With rVV10, we obtain for Nb1 S2 in P6_3/mmc, hexagonal a unit cell volume (Z = 4) of 236.8 Å³ and a volume per atom of 19.73 Å³.
Calculations on Al1 As2 In2 Sb1 in P3m1, trigonal with DFT-r2SCAN yield a unit cell volume (6 atoms) of 172.6 Å³.
With DFT-PBEsol, we obtain for TaCoGe in F-43m a unit cell volume of 179.7 Å³ and a number of formula units Z of 4.
Calculations on F2 Na1 Tl1 in P4/mmm, tetragonal with DFT-r2SCAN yield a unit cell volume (4 atoms) of 71.40 Å³ and a volume per atom of 17.85 Å³.
Calculations on In1 Ni2 Sb1 in Pmn2_1, orthorhombic with CHGNet 0.3.0 (machine-learned potential) yield a unit cell volume of 135.2 Å³, a number of formula units Z of 2 and a volume per atom of 16.89 Å³.
Calculations on Li4 O6 Ti1 Zr1 in C2, monoclinic with DFT-r2SCAN yield a unit cell volume of 223.7 Å³ and a number of formula units Z of 2.
With DFT-r2SCAN, we obtain for MnRu4Pb3 in I4/mmm a unit cell volume (16 atoms) of 271.6 Å³ and a volume per atom of 16.97 Å³.
With r²SCAN+U, we obtain for Cu1 O1 in P2/m, monoclinic a unit cell volume (24 atoms) of 251.0 Å³.
Calculations on B2 K1 Si1 in I4/mmm, tetragonal with DFT-r2SCAN yield a unit cell volume of 291.4 Å³, a number of atoms in the cell of 16 and a volume per atom of 18.21 Å³.
With r²SCAN+rVV10, we obtain for In1 Sc1 in P4/mmm, tetragonal a unit cell volume (2 atoms) of 43.98 Å³ and a volume per atom of 21.99 Å³.
With PET-OMAD-S (machine-learned potential), we obtain for Al1 As3 Ga1 In2 Sb1 in Cm, monoclinic a unit cell volume of 861.2 Å³ and a number of atoms in the cell of 32.
With SevenNet-l3i5 (machine-learned potential), we obtain for Rh4CuAl3 in R-3m a unit cell volume (hexagonal axes, 24 atoms) of 322.2 Å³ and a volume per atom of 13.43 Å³.
With DFT-PBE, we obtain for La1 Nb1 O8 Ta1 Y1 in C2, monoclinic a unit cell volume of 320.1 Å³ and a number of atoms in the cell of 24.
With DFT-PBEsol, we obtain for PtAu in R-3m a unit cell volume (hexagonal axes) of 95.54 Å³ and a number of atoms in the cell of 6.
With rev-vdW-DF2, we obtain for Ge2 S1 Se3 Sn2 in Pm, monoclinic a unit cell volume of 199.6 Å³ and a number of formula units Z of 1.
With DFT-PBEsol, we obtain for C1 N1 Ru1 Ta1 in P3m1, trigonal a unit cell volume of 124.0 Å³, a number of formula units Z of 3 and a volume per atom of 10.33 Å³.
With PET-OMat-S (machine-learned potential), we obtain for Fe1 Ge3 Pr1 in I4mm, tetragonal a unit cell volume of 188.8 Å³ and a number of formula units Z of 2.
With DFT-r2SCAN, we obtain for Bi2 Ge1 S2 Te2 in Imm2, orthorhombic a unit cell volume of 427.6 Å³ and a number of formula units Z of 2.
With HISS, we obtain for Ag1 Au3 In2 Pd6 in Cm, monoclinic a unit cell volume (24 atoms) of 395.4 Å³.
With DFT-r2SCAN, we obtain for CaHg3Sn in Pm-3m a unit cell volume (Z = 3) of 384.1 Å³.
Calculations on Pt1 Si1 in Pm-3m, cubic with PET-OMat-S (machine-learned potential) yield a unit cell volume of 29.07 Å³ and a number of formula units Z of 1.
With DFT-HSE06, we obtain for Ag2 Ge1 Hg1 Se2 Te2 in Fmm2, orthorhombic a unit cell volume (Z = 4) of 946.6 Å³ and a volume per atom of 29.58 Å³.
Calculations on Z phase (CrNbN) with DFT-PBE yield a unit cell volume (Z = 2) of 67.38 Å³.
With DFT-r2SCAN, we obtain for Ir2 W1 in Cmcm, orthorhombic a unit cell volume of 175.3 Å³, a number of atoms in the cell of 12 and a volume per atom of 14.61 Å³.
With r²SCAN+rVV10, we obtain for Mo1 O4 Sn1 in I4_1/a, tetragonal a unit cell volume (Z = 4) of 333.8 Å³.
With DFT-r2SCAN, we obtain for Al2 Ba1 Ir4 Zr2 in P4/nmm, tetragonal a unit cell volume (18 atoms) of 350.6 Å³.
With DFT-r2SCAN, we obtain for Mg1 Pt1 Sr1 in Pnma, orthorhombic a unit cell volume (12 atoms) of 288.4 Å³ and a volume per atom of 24.03 Å³.
Calculations on P1 Pt2 Ra1 in P4/nmm, tetragonal with r²SCAN+rVV10 yield a unit cell volume of 187.8 Å³ and a number of atoms in the cell of 8.
Calculations on full-Heusler Ni2MnSn with MACE-MPA-0 (a learned potential that was trained on PBE), at its own relaxed structure and not DFT's yield a unit cell volume (Z = 4) of 223.2 Å³.
With vdW-DF2, we obtain for As1 In4 Sb3 in Pmm2, orthorhombic a unit cell volume of 304.7 Å³ and a number of formula units Z of 1.
Calculations on C1 N4 Nb4 Ti1 in C2/m, monoclinic with DFT-r2SCAN yield a unit cell volume of 212.7 Å³ and a number of atoms in the cell of 20.
With DFT-PBEsol, we obtain for Ru1 Ta1 in R-3m, rhombohedral a unit cell volume (hexagonal axes) of 94.41 Å³ and a number of atoms in the cell of 6.